{"formula": "AuCs4H3", "sg": "Fmmm", "xc": "DFT-PBEsol", "unit-cell volume (64 atoms) [Å³]": 2227}
{"formula": "ordered KAlSe0.5S1.5", "sg": "P1", "xc": "DFT-PBEsol", "conventional cell volume (8 atoms) [Å³]": 245.2}
{"formula": "AlInSe3", "sg": "R3m", "xc": "PET-OMAD-S+D3(BJ) (machine-learned potential)", "unit cell volume (hexagonal axes) [Å³]": 346.3, "number of atoms in the cell": 15, "volume per atom [Å³]": 23.08}
{"formula": "ordered W0.5Mo0.5Pt", "sg": "Pmm2", "xc": "EAM (force field)", "unit cell volume (4 atoms) [Å³]": 65.48, "volume per atom [Å³]": 16.37}
{"formula": "C2InPdTi4", "sg": "P-6m2", "xc": "PET-OMAD-S (machine-learned potential)", "unit cell volume [Å³]": 109.5, "number of atoms in the cell": 8}
{"formula": "HIrSSe", "sg": "R3m", "xc": "DFT (r2SCAN)", "unit cell volume (hexagonal axes, Z = 3) [Å³]": 222.9}
{"formula": "1T-HfSe2", "sg": "P-3m1", "xc": "PBE+D3(BJ)", "unit cell volume [Å³]": 72.63, "number of formula units Z": 1}
{"formula": "KTe6Zr3", "sg": "R-3", "xc": "r2SCAN+rVV10", "unit-cell volume (hexagonal axes, 30 atoms) [Å³]": 1089, "volume per atom [Å³]": 36.31}
{"formula": "HgGeBi2", "sg": "I-42d", "xc": "DFT (r2SCAN)", "unit-cell volume (16 atoms) [Å³]": 561.5}
{"formula": "N8Sn5Zr", "sg": "R-3m", "xc": "DFT-PBEsol", "unit cell volume (hexagonal axes, Z = 3) [Å³]": 554.8}
{"formula": "Fe2Pd5", "sg": "C2/c", "xc": "DFT-PBEsol", "cell volume V [Å³]": 389.3, "number of formula units Z": 4}
{"formula": "Al5As2P2Sb", "sg": "R3m", "xc": "DFT (LDA)", "unit cell volume (hexagonal axes) [Å³]": 674.5, "number of formula units Z": 3}
{"formula": "CsSb5Ti2Zn", "sg": "Cmmm", "xc": "r2SCAN+rVV10", "unit cell volume (Z = 2) [Å³]": 513.5}
{"formula": "A-neodymium oxide", "xc": "DFT (r2SCAN)", "volume of the unit cell (Z = 1) [Å³]": 77.45}
{"formula": "MnAuZn2", "sg": "Fm-3m", "xc": "DFT (r2SCAN)", "volume of the unit cell [Å³]": 238.2, "number of atoms in the cell": 16, "volume per atom [Å³]": 14.89}
{"formula": "cesium carbonate (Cs2CO3)", "sg": "P21/c", "xc": "PET-MAD (a learned potential that was trained on r2SCAN), at its own relaxed structure and not DFT's", "cell volume V [Å³]": 520.3, "number of atoms in the cell": 24}
{"formula": "spinel magnesium scandium sulfide", "xc": "DFT-PBE", "volume of the conventional unit cell [Å³]": 1222, "number of formula units Z": 8, "volume per atom [Å³]": 21.82}
{"formula": "Se6Sn2Ti", "sg": "C2/m", "xc": "vdW-DF2", "volume of the unit cell (18 atoms) [Å³]": 510.0}
{"formula": "BaBiCsO7U", "sg": "Imma", "xc": "hybrid DFT (HSE06)", "volume of the unit cell (44 atoms) [Å³]": 758.1}
{"formula": "KBaB5O9", "sg": "P21/c", "xc": "r2SCAN0", "cell volume V [Å³]": 789.1, "number of atoms in the cell": 64}
{"formula": "HfZr2Co6Sn3", "sg": "Immm", "xc": "r2SCAN+rVV10", "conventional cell volume [Å³]": 362.1, "number of formula units Z": 2}
{"formula": "alpha-sodium metavanadate", "sg": "C2/c", "xc": "DFT (r2SCAN)", "unit cell volume [Å³]": 553.6, "number of formula units Z": 8}
{"formula": "PbCd2ZnSe4", "sg": "Cm", "xc": "PET-OMat-S (machine-learned potential)", "volume of the unit cell (32 atoms) [Å³]": 977.1, "volume per atom [Å³]": 30.54}
{"formula": "CrHf3N7Nb3", "sg": "Cm", "xc": "SevenNet-0 (machine-learned potential)", "volume of the conventional unit cell [Å³]": 312.4, "number of formula units Z": 2}
{"formula": "Ba2CuLiO4", "sg": "P4/mmm", "xc": "DFT-PBEsol", "unit cell volume [Å³]": 118.9, "number of atoms in the cell": 8, "volume per atom [Å³]": 14.86}
{"formula": "H5NPu3", "sg": "C2/c", "xc": "DFT (r2SCAN)", "cell volume V (Z = 4) [Å³]": 469.4}
{"formula": "B2PbS2Se2", "sg": "C2", "xc": "DFT-PBEsol", "cell volume [Å³]": 281.4, "number of atoms in the cell": 14}
{"formula": "AlGaInN3", "sg": "I212121", "xc": "MACE-MPA-0 (machine-learned potential)", "remark": "doubtful: a label or description may not fit the structure that was computed", "volume of the conventional unit cell (48 atoms) [Å³]": 600.6}
{"formula": "HfO4Sn", "sg": "Cc", "xc": "DFT (r2SCAN)", "unit cell volume [Å³]": 700.1, "number of atoms in the cell": 24}
{"formula": "MgScSe2", "sg": "P4/mmm", "xc": "MS1", "unit cell volume [Å³]": 83.22, "number of atoms in the cell": 4}
{"formula": "Al5Cu2Ni2Pt", "sg": "P3m1", "xc": "SevenNet-l3i5 (machine-learned potential)", "unit cell volume [Å³]": 144.2, "number of atoms in the cell": 10}
{"formula": "ordered Ga0.2Al0.8As0.8Sb0.2", "sg": "I-4m2", "xc": "hybrid DFT (HSE06)", "cell volume V (20 atoms) [Å³]": 481.0}